orthorhombic indium oxyfluoride (InOF) (Fddd, orthorhombic)
functional: DFT-PBEsol
volume of the conventional unit cell: 607.0 Å³
number of formula units Z: 16

orthorhombic Ba$_2$Sc$_2$O$_5$ (Ima2, orthorhombic)
functional: DFT-r2SCAN
volume of the conventional unit cell: 587.2 Å³
number of formula units Z: 4

BeGeP2 (Cm)
functional: DFT-PBE
volume of the conventional unit cell: 142.9 Å³
number of formula units Z: 2

BaSrAl4Ge4 (Cmmm)
functional: optB88-vdW
remark: doubtful: it relaxed to a cell whose proportions differ from the given one's by over 8%
volume of the conventional unit cell: 467.0 Å³
number of formula units Z: 2

monoclinic Ga$_2$S$_2$Se (Cc, monoclinic)
functional: HISS+SOC
volume of the conventional unit cell (Z = 4): 461.4 Å³

hexagonal Li$_9$Sn$_4$ (P6$_3$/mmc, hexagonal)
functional: DFT-PBE
volume of the conventional unit cell (Z = 2): 499.7 Å³

tetragonal ScSb$_2$S$_4$I (P4/mmm, tetragonal)
functional: optB86b-vdW
volume of the conventional unit cell: 251.8 Å³
number of formula units Z: 1
volume per atom: 31.48 Å³

monoclinic HfTi$_2$MoSi$_8$ (Pm, monoclinic)
functional: DFT-PBEsol
volume of the conventional unit cell: 173.3 Å³
number of formula units Z: 1

RbMnCrTe2 (I-4m2)
functional: DFT-r2SCAN
volume of the conventional unit cell: 301.2 Å³
number of formula units Z: 2
volume per atom: 30.12 Å³

hexagonal WMoN$_2$ (P-6m2, hexagonal)
functional: DFT-PBEsol
volume of the conventional unit cell (4 atoms): 40.00 Å³

monoclinic Zn$_2$SnTe$_2$Se$_2$ (P2, monoclinic)
functional: PBEsol+U
volume of the conventional unit cell (7 atoms): 194.2 Å³
volume per atom: 27.75 Å³

Cs3TlF4 (Pm-3m)
functional: DFT-HSE06
volume of the conventional unit cell (Z = 1): 213.6 Å³